Zn2GaO2N in Cmc2_1 by r2SCANh → cell volume per atom 11.6 Å³ per atom
NbVSe4 in R3m, superlattice with 2/2 periodicity by r2SCAN+D3(BJ) → cell volume per atom 21.1 Å³ per atom